{"compound": "HfTiN", "space_group": "P3m1", "method": "r2SCAN", "magnetic moment [μB/atom]": 0.1}
{"compound": "Ti2Mo5Co", "space_group": "Pmmm", "system": "+2% [100] uniaxial strain", "method": "r2SCAN", "magnetic moment [μB/atom]": 0.1}
{"compound": "FePdPtZn", "space_group": "I-4m2", "method": "r2SCAN", "magnetic moment [μB/atom]": 1.0}
{"compound": "PrNiB2", "space_group": "Amm2", "system": "in the PrNiC2 lattice", "method": "HSE06", "magnetic moment [μB/atom]": 0.7}
{"compound": "Na2Cu2UTe4", "space_group": "C2/m", "method": "r2SCAN+rVV10", "magnetic moment [μB/atom]": 0.0}
{"compound": "Fr2LiEuCl6", "space_group": "Fm-3m", "method": "r2SCAN+rVV10", "magnetic moment [μB/atom]": 0.6}
{"compound": "PdCo6Sn4", "space_group": "P3m1", "method": "r2SCAN", "magnetic moment [μB/atom]": 0.7}
{"compound": "CaMg8Ga4", "space_group": "I4/mmm", "method": "r2SCAN+rVV10", "magnetic moment [μB/atom]": 0.0}
{"compound": "Ra2FePuO6", "space_group": "Fm-3m", "method": "r2SCAN+U", "magnetic moment [μB/atom]": 0.8}
{"compound": "CsNp(AsO4)2", "space_group": "P-3", "method": "r2SCAN+U", "magnetic moment [μB/atom]": 0.2}
{"compound": "NaPrRuH6", "space_group": "P4/nmm", "method": "r2SCAN+SOC", "magnetic moment [μB/atom]": 0.2}
{"compound": "Mn3CoP3", "space_group": "Cmc2_1", "method": "r2SCAN+rVV10", "magnetic moment [μB/atom]": 0.0}
{"compound": "Mn6AlGa2B6", "space_group": "C2/m", "method": "PBEsol", "magnetic moment [μB/atom]": 0.1}
{"compound": "Y4MgNi", "space_group": "F-43m", "method": "r2SCAN", "magnetic moment [μB/atom]": 0.1}
{"compound": "Mg2TiZn6", "space_group": "P6/mmm", "method": "r2SCAN", "magnetic moment [μB/atom]": 0.1}
{"compound": "CdGa2GeO6", "space_group": "R3", "method": "r2SCAN", "magnetic moment [μB/atom]": 0.0}